Simulation summary

compound	symmetry	theory	result
Ta3NbMoS10	R3m, rhombohedral	r²SCAN+rVV10	Ta 5d projected DOS at the Fermi level (states/eV per Ta atom) 0.30; Nb 4d projected DOS at the Fermi level (states/eV per Nb atom) 0.35; Mo 4d projected DOS at the Fermi level (states/eV per Mo atom) 0.082; S 3p projected DOS at the Fermi level (states/eV per S atom) 0.037
AuSnF	C2, monoclinic	r2SCAN	Au 5d projected DOS at the Fermi level (states/eV per Au atom) 0.076; Sn 5s projected DOS at the Fermi level (states/eV per Sn atom) 0.039; Sn 5p projected DOS at the Fermi level (states/eV per Sn atom) 0.34; F 2p projected DOS at the Fermi level (states/eV per F atom) 0.028